Simulation summary

compound & space group & system & theory & remark & result \\
\hline
AuGaLaZn$_{2}$ & I4mm & - & PBEsol & - & lowest optical phonon at the zone centre (negative if imaginary) 52.69 cm⁻¹ \\
As$_{4}$Ga$_{2}$In$_{3}$Sb & R3m & at 1.5 GPa & PET-OMAD-S (machine-learned potential) & - & lowest optical phonon at the zone centre (negative if imaginary) 13.19 cm⁻¹ \\
Cl$_{2}$GaI & C2/m & at 4.5 GPa & LDA & - & lowest optical phonon at the zone centre (negative if imaginary) -33.65 cm⁻¹ \\
In$_{2}$Ni & Fm$\bar{3}$m & - & r²SCAN & - & lowest optical phonon at the zone centre (negative if imaginary) 139.3 cm⁻¹ \\
ordered Ta$_{0.5}$Nb$_{0.5}$Bi & Pmm2 & +2% biaxial strain in the (010) plane & PBEsol & doubtful: it relaxed to a cell whose proportions differ from the given one's by over 8% & lowest optical phonon at the zone centre (negative if imaginary) 36.92 cm⁻¹ \\
Ca$_{3}$S$_{4}$Sb$_{2}$Te$_{2}$ & R$\bar{3}$m & -0.75% biaxial strain in the (0001) plane & HSE06+D3(BJ) & - & lowest optical phonon at the zone centre (negative if imaginary) 30.01 cm⁻¹ \\
AlN$_{4}$Sc$_{2}$Y & R$\bar{3}$m & at 9 GPa & PBEsol & - & lowest optical phonon at the zone centre (negative if imaginary) 149.4 cm⁻¹ \\
Rb3K3TeS2Se3 & R3 & +0.75% uniaxial strain along [1-100] & PET-OMat-S (machine-learned potential) & - & lowest optical phonon at the zone centre (negative if imaginary) 34.00 cm⁻¹ \\
SnV$_{2}$ & I4/mmm & +1% biaxial strain in the (100) plane & PET-OMat-S (machine-learned potential) & - & lowest optical phonon at the zone centre (negative if imaginary) 167.8 cm⁻¹ \\
ordered W$_{0.25}$Mo$_{0.75}$Ru & P$\bar{6}$m2 & - & PBEsol & - & lowest optical phonon at the zone centre (negative if imaginary) 54.22 cm⁻¹ \\
Sr2CdSb2 & Cmc21 & -1% uniaxial strain along [001] & PET-MAD-S 1.6 (machine-learned potential) & - & lowest optical phonon at the zone centre (negative if imaginary) 50.09 cm⁻¹ \\
Ge2SSe3 & Cm & -3.6% biaxial strain in the (001) plane & r2SCAN+D3(BJ) & - & lowest optical phonon at the zone centre (negative if imaginary) 59.60 cm⁻¹ \\
H$_{6}$IrPbRb & F$\bar{4}$3m & - & SevenNet-0 (machine-learned potential) & - & lowest optical phonon at the zone centre (negative if imaginary) 16.97 cm⁻¹ \\
Cl$_{4}$Na$_{2}$Sn & Cmmm & - & PET-OMat-S (machine-learned potential) & - & lowest optical phonon at the zone centre (negative if imaginary) 41.50 cm⁻¹ \\
In2O3 & P63/mmc & - & PBEsol & - & lowest optical phonon at the zone centre (negative if imaginary) 66.52 cm⁻¹ \\
MnNb$_{2}$Ti & Immm & - & PBEsol & - & lowest optical phonon at the zone centre (negative if imaginary) 172.9 cm⁻¹ \\
Cu$_{2}$GaInO$_{4}$ & Pnnm & - & PET-MAD-S 1.6+D3(BJ) (machine-learned potential) & - & lowest optical phonon at the zone centre (negative if imaginary) 43.15 cm⁻¹; mean lattice thermal conductivity at 300 K 8.974 W/(m K); mean lattice thermal conductivity at 300 K with a single isotope of each element 9.051 W/(m K) \\
TlCdRhI6 & P312 & - & HSE06 & - & lowest optical phonon at the zone centre (negative if imaginary) 14.41 cm⁻¹ \\
L12 InPt$_{3}$ & Pm$\bar{3}$m & - & PET-OMat-S (machine-learned potential) & - & lowest optical phonon at the zone centre (negative if imaginary) 93.81 cm⁻¹ \\
ordered Mo$_{0.25}$W$_{0.75}$O$_{3}$ & Pm & +0.8% biaxial strain in the (001) plane & r²SCAN & - & lowest optical phonon at the zone centre (negative if imaginary) -149.5 cm⁻¹ \\
As$_{2}$B$_{5}$Bi$_{2}$Sb & R3m & - & r²SCAN & - & lowest optical phonon at the zone centre (negative if imaginary) 51.76 cm⁻¹ \\
Al$_{5}$AsGaP$_{5}$ & Cm & +2% biaxial strain in the (001) plane & PBEsol & - & lowest optical phonon at the zone centre (negative if imaginary) 81.75 cm⁻¹; mean electronic relative permittivity 9.020; long-wavelength refractive index (mean over directions) 3.003 \\
HfZrMo4 & F-43m & - & PBEsol & - & lowest optical phonon at the zone centre (negative if imaginary) 139.1 cm⁻¹ \\
Au$_{2}$GeHgTe$_{4}$ & I$\bar{4}$2m & on the lattice of Au2HgSiTe4 & PBEsol & - & lowest optical phonon at the zone centre (negative if imaginary) 12.63 cm⁻¹ \\
Ta2Co3Cu & R-3m & - & EAM (force field) & - & lowest optical phonon at the zone centre (negative if imaginary) 62.48 cm⁻¹ \\
AuBa$_{6}$Bi$_{3}$Cu$_{2}$ & Immm & - & HSE06 & - & lowest optical phonon at the zone centre (negative if imaginary) 30.97 cm⁻¹ \\
BaNiO2 & Cmcm & +3.6% shear strain between [001] and [010] & PBEsol & - & lowest optical phonon at the zone centre (negative if imaginary) 24.43 cm⁻¹ \\
Cd4SnS4Te & R3m & - & PBEsol & - & lowest optical phonon at the zone centre (negative if imaginary) 42.86 cm⁻¹ \\
MoSi$_{2}$Ti$_{5}$ & P$\bar{4}$m2 & - & PET-MAD-S 1.6 (machine-learned potential) & - & lowest optical phonon at the zone centre (negative if imaginary) 157.2 cm⁻¹ \\
Pb2AlTaO6 & Pmm2 & - & PBEsol & - & lowest optical phonon at the zone centre (negative if imaginary) 19.83 cm⁻¹; mean electronic relative permittivity 6.736; long-wavelength refractive index (mean over directions) 2.595 \\
IrMoTa$_{2}$ & P4/mmm & - & BEEF-vdW & doubtful: differences from other cells or methods may come from unequal k-meshes, smearings or other settings & lowest optical phonon at the zone centre (negative if imaginary) 105.5 cm⁻¹ \\
rhombohedral graphite (carbon) & R$\bar{3}$m & +1.12% shear strain between [1-100] and [11-20] & optB88-vdW & - & lowest optical phonon at the zone centre (negative if imaginary) 843.1 cm⁻¹ \\